thorium disulphide (P-3m1) / r2SCAN+rVV10 / cell volume V (3 atoms): 89.43 Å³ / volume per atom: 29.81 Å³
YNb2Ga2 (I4/mmm) / r²SCAN / cell volume V: 196.3 Å³ / number of formula units Z: 2
CsSeH (Cmc21) / HSE06 / cell volume V: 394.9 Å³ / number of formula units Z: 4
TiVInC (P6_3mc) / r²SCAN / cell volume V: 112.8 Å³ / number of formula units Z: 2
ZrTa3N6 (P21/m) / PBEsol / cell volume V: 215.8 Å³ / number of atoms in the cell: 20 / volume per atom: 10.79 Å³
Tl3Se2 (R-3m) / r²SCAN / cell volume V (hexagonal axes, Z = 3): 451.8 Å³ / volume per atom: 30.12 Å³
MnPt6Zn5 (Cmmm) / PBEsol (remark: not the ground state) / cell volume V: 336.0 Å³ / number of atoms in the cell: 24
V3Cr3Ge2 (R32) / r²SCAN / cell volume V (hexagonal axes): 297.9 Å³ / number of atoms in the cell: 24
ZnTl2SnP4 (I-42m) / HSE12s / cell volume V: 397.1 Å³ / number of atoms in the cell: 16
AgZn5 (Cmmm) / HSE12s / cell volume V: 187.0 Å³ / number of atoms in the cell: 12
L12 Cu3Ag / r2SCAN+rVV10 / cell volume V: 51.00 Å³ / number of formula units Z: 1
Rb2SiCl6 (Fm-3m) / HSE06 / cell volume V: 1008 Å³ / number of formula units Z: 4
Cu2HgTiS4 (I-42m) / mBEEF / cell volume V: 326.2 Å³ / number of formula units Z: 2
Ta6WRh (Pm-3) / r²SCAN / cell volume V (8 atoms): 138.7 Å³
ScInSi2O7 (C2) / MACE-MPA-0 (machine-learned potential) / cell volume V (22 atoms): 268.1 Å³ / volume per atom: 12.19 Å³
CsRbLiRhBr6 (P3m1) / PBEsol / cell volume V: 299.0 Å³ / number of formula units Z: 1
LiY2AlO (P4/mmm) / r²SCAN / cell volume V (Z = 1): 92.95 Å³
Ce3Y4O12 (R3) / r²SCAN / cell volume V (hexagonal axes, 57 atoms): 821.4 Å³ / volume per atom: 14.41 Å³
HfPdAuIn (Imm2) / r2SCAN+SOC / cell volume V: 145.8 Å³ / number of atoms in the cell: 8
Nb3B4 (Immm) / PET-MAD-S 1.6 (machine-learned potential) / cell volume V (14 atoms): 147.3 Å³
MnGaSi (Pnma) / PBEsol / cell volume V (12 atoms): 144.2 Å³ / volume per atom: 12.01 Å³
Hf2PdSb3 (P-4m2) / PBEsol / cell volume V (Z = 1): 129.0 Å³
NaGeP (P63mc) / r²SCAN / cell volume V: 129.5 Å³ / number of atoms in the cell: 6 / volume per atom: 21.59 Å³
Na4Bi3MnS8 (R-3m) / r²SCAN / cell volume V (hexagonal axes, 48 atoms): 1089 Å³
PtAgCu2 (Pmm2) / EAM (force field) / cell volume V: 54.41 Å³ / number of atoms in the cell: 4 / volume per atom: 13.60 Å³
Ba6Si (P-62m) / r²SCAN / cell volume V (Z = 1): 377.4 Å³
TaNi (Pmma) / r2SCAN+rVV10 / cell volume V (Z = 2): 55.68 Å³ / volume per atom: 13.92 Å³
α-MnMoO4 (C2/m) / r²SCAN / cell volume V: 678.7 Å³ / number of formula units Z: 8
rutile tellurium(IV) oxide / PBEsol (remark: doubtful) / cell volume V: 86.32 Å³ / number of atoms in the cell: 6
V6Mo5Rh (Immm) / r²SCAN / cell volume V: 339.1 Å³ / number of atoms in the cell: 24
W2PtAl5 (P4/mmm) / PET-OMat-S (machine-learned potential) / cell volume V (Z = 1): 123.0 Å³ / volume per atom: 15.37 Å³
Zn2Al (Immm) / PBEsol / cell volume V: 89.97 Å³ / number of formula units Z: 2